{"compound": "HgZnSe2", "space_group": "P-4m2, tetragonal", "method": "r2SCAN + SOC", "remark": "The undoped crystal's own electrons and holes change the coefficient by 10 μV/K or more up to 10¹⁸ per cm³ at 600 K and up to 10¹⁹ at 900 K, and the second set's often at heavier doping and lower temperature too. Those values, of which some even have their sign reversed, hang on the gap, and on giving electrons and holes the same relaxation time. r2SCAN usually makes a gap too narrow. HSE06 gives these bands a gap of 0.79 eV", "relaxation-time-normalized electrical conductivity of the undoped crystal parallel to the a axis at 300 K [×10¹⁸ per Ω m s]": 0.0024, "relaxation-time-normalized electrical conductivity of the undoped crystal parallel to the a axis at 600 K [×10¹⁸ per Ω m s]": 0.15, "relaxation-time-normalized electrical conductivity of the undoped crystal parallel to the a axis at 900 K [×10¹⁸ per Ω m s]": 0.69, "σ_c/τ (undoped, 300 K) [×10¹⁸ per Ω m s]": 0.0015, "σ_c/τ (undoped, 600 K) [×10¹⁸ per Ω m s]": 0.099, "σ_c/τ (undoped, 900 K) [×10¹⁸ per Ω m s]": 0.50}
{"compound": "In4Sn4Bi3Sb", "space_group": "P-43m, cubic", "system": "at 1.5 GPa", "method": "DFT-HSE06", "calculated electronic band gap [eV]": 0.00}
{"compound": "Ni2Cu", "space_group": "P-3m1, trigonal", "method": "DFT-r2SCAN", "luminous transmittance of a 10 nm thick film [%]": 24, "hyperbolic window width [eV]": 0.00, "average interband contribution to Im(ε) in the 800–2500 nm range": 33}
{"compound": "Y2Cr2Ge2C", "space_group": "C2/m, monoclinic", "method": "DFT-r2SCAN", "largest local spin moment inside an integration sphere [Bohr magnetons]": 2.09}
{"compound": "Ba2LaPt4Sn3", "space_group": "P-4m2, tetragonal", "method": "DFT-r2SCAN", "density [g/cc]": 10}
{"compound": "NaSiON", "space_group": "Pca21", "method": "DFT-r2SCAN", "N quadrupolar coupling magnitude [MHz]": 1.93, "highest ν_NQR(N) [MHz]": 1.47}
{"compound": "AuIrS2", "space_group": "P63/mmc, hexagonal", "method": "DFT-r2SCAN", "bulk modulus B [GPa]": 130}
{"compound": "interface between In (101) and scheelite-structured SrMoO4 (001)", "method": "r2SCAN+rVV10", "metal–substrate distance [Å]": 2.73}
{"compound": "LaYZn2As2O2", "space_group": "P4mm, tetragonal", "method": "DFT-r2SCAN", "remark": "signs depend on the cell's orientation", "r33^el [pm/V]": -0.30, "r13^el [pm/V]": 0.13, "r51^el [pm/V]": 0.17}
{"compound": "amorphous Hf30Nb27Ti23La20 oxide", "method": "r2SCAN+rVV10", "remark": "a learned potential made the glass", "density [g/cc]": 6.156, "Young modulus [GPa]": 89.5, "⟨CN_cation⟩": 6.27, "bond length averaged over all bonds [Å]": 2.137, "E_form [eV/atom]": -3.41}
{"compound": "LaCoGe", "space_group": "P4/nmm, tetragonal", "method": "DFT-r2SCAN", "largest local spin moment inside an integration sphere [Bohr magnetons]": 1.48}
{"compound": "ScCoNiSn", "space_group": "F-43m", "method": "DFT-r2SCAN", "Re(ε) at 633 nm": 5.0, "imaginary part of the dielectric constant at a wavelength of 633 nm": 29}
{"compound": "Ba2ZnSb2", "space_group": "Ibam, orthorhombic", "system": "conduction electrons", "method": "HSE06 + SOC", "Seebeck coefficient at 900 K and a carrier concentration of 1e+18 cm⁻³ [μV/K]": -9, "Seebeck coefficient at 900 K and a carrier concentration of 1e+19 cm⁻³ [μV/K]": -356, "Seebeck coefficient at 900 K and a carrier concentration of 1e+20 cm⁻³ [μV/K]": -273, "Seebeck coefficient at 900 K and a carrier concentration of 1e+21 cm⁻³ [μV/K]": -116}
{"compound": "C9H11Br2NO2", "space_group": "P-1, triclinic", "method": "r2SCAN+rVV10", "m_e* (5° from [01−1]) [m₀]": 0.83, "m_e* (30° from [111]) [m₀]": 13, "m_e* (17° from [1−1−1]) [m₀]": 30}
{"compound": "KFe2As2", "space_group": "I4/mmm, tetragonal", "method": "DFT-r2SCAN", "K 3p orbital occupancy per atom": 6.0, "centre of gravity of the occupied K 3p states with respect to the top of the valence band [eV]": -14.61, "Fe 3d orbital occupancy per atom": 6.6, "centre of gravity of the occupied Fe 3d states with respect to the top of the valence band [eV]": -3.09, "As 4s orbital occupancy per atom": 1.7, "centre of gravity of the occupied As 4s states with respect to the top of the valence band [eV]": -10.98}
{"compound": "SrBiO2Cl", "space_group": "Cmcm, orthorhombic", "system": "conduction electrons", "method": "r2SCAN + SOC", "Seebeck coefficient at 600 K and a carrier concentration of 1e+18 cm⁻³ [μV/K]": -702, "Seebeck coefficient at 600 K and a carrier concentration of 1e+19 cm⁻³ [μV/K]": -504, "Seebeck coefficient at 600 K and a carrier concentration of 1e+20 cm⁻³ [μV/K]": -307, "Seebeck coefficient at 600 K and a carrier concentration of 1e+21 cm⁻³ [μV/K]": -115}
{"compound": "amorphous Al0.7Ga0.3O1.29N0.14 on 4H-SiC", "method": "r2SCAN with hybrid band edges", "remark": "a learned potential made the glass; this method failed a lab check: barrier for electrons", "conduction band offset E_c(Al0.7Ga0.3O1.29N0.14) − E_c(4H-SiC) [eV]": 0.062}
{"compound": "Ga2AsBi", "space_group": "I-42d, tetragonal", "method": "DFT-r2SCAN", "lattice parameter along the a axis [Å]": 6.017, "c-axis lattice parameter [Å]": 11.92, "density [g/cc]": 6.513, "mean nearest-neighbour distance [Å]": 2.542, "average bond length from Bi to its 4 closest atoms [Å]": 2.725}
{"compound": "SrV2F12", "space_group": "P-4m2, tetragonal", "system": "holes in the valence band", "method": "HSE06 + SOC", "remark": "The holes are so heavy that they may hop rather than move in bands, which the calculation assumes", "Seebeck coefficient at 600 K and a carrier concentration of 1e+18 cm⁻³ [μV/K]": 899, "Seebeck coefficient at 600 K and a carrier concentration of 1e+19 cm⁻³ [μV/K]": 701, "Seebeck coefficient at 600 K and a carrier concentration of 1e+20 cm⁻³ [μV/K]": 503, "Seebeck coefficient at 600 K and a carrier concentration of 1e+21 cm⁻³ [μV/K]": 310}
{"compound": "Nd4V5Si4O22", "space_group": "P-1", "method": "r2SCAN+U", "elastic modulus c44 [GPa]": 86.1, "elastic modulus c55 [GPa]": 58.2, "elastic modulus c66 [GPa]": 103, "elastic modulus c14 [GPa]": 2.1, "elastic modulus c15 [GPa]": 5.1, "elastic modulus c16 [GPa]": 3.5}
{"compound": "Cr2HfS4", "space_group": "C2/m, monoclinic", "method": "DFT-r2SCAN", "G-modulus [GPa]": 37.9, "Young modulus [GPa]": 97.2, "Poisson's ratio σ": 0.28, "density [g/cc]": 5.29, "bulk modulus under hydrostatic loading [GPa]": 73.5, "universal anisotropic index": 1.2}
{"compound": "HgZn4Te5", "space_group": "I-4m2", "system": "+3.6% shear strain between [100] and [001]", "method": "DFT-HSE06", "lowest zone-center optical phonon frequency (negative if imaginary) [cm-1]": 27.75}
{"compound": "La2ZnS4", "space_group": "Pnma, orthorhombic", "method": "r2SCAN+rVV10", "square root of the a-axis mean-square displacement of S at 298 K [Å]": 0.116, "rms vibrational amplitude of S in the b direction at 298 K [Å]": 0.116, "root-mean-square displacement of sulfur along the c axis at 298 K [Å]": 0.111}
{"compound": "KCaAs", "space_group": "P4/nmm, tetragonal", "method": "r2SCAN+rVV10", "electron effective mass m* [m₀]": 0.28}